| Compound | Symmetry | Theory | Result |
|---|---|---|---|
| K6TlF12 | #148 | r2SCAN | average atomic basin volume of potassium from Bader analysis 19.5 Å^3; average atomic basin volume of thallium from Bader analysis 15.5 Å^3; average atomic basin volume of fluorine from Bader analysis 17.3 Å^3 |
| CuIn2Se4 | C2/m | r2SCAN+rVV10 | average atomic basin volume of copper from Bader analysis 13.2 Å^3; average atomic basin volume of indium from Bader analysis 18.8 Å^3; average atomic basin volume of selenium from Bader analysis 28.4 Å^3 |
| HoAgTe2 | #113 | r2SCAN+rVV10 | average atomic basin volume of silver from Bader analysis 22.9 Å^3; average atomic basin volume of holmium from Bader analysis 17.0 Å^3; average atomic basin volume of tellurium from Bader analysis 37.6 Å^3 |
| RuRhCuGe | #216 | r2SCAN | average atomic basin volume of ruthenium from Bader analysis 15.1 Å^3; average atomic basin volume of rhodium from Bader analysis 15.1 Å^3; average atomic basin volume of copper from Bader analysis 10.0 Å^3; average atomic basin volume of germanium from Bader analysis 12.0 Å^3 |